{"compound": "P63/mmc V2AlC(0001) on R-3m Bi2GeTe4(0001)", "method": "r2SCAN+rVV10", "shortest distance across [Å]": 2.59}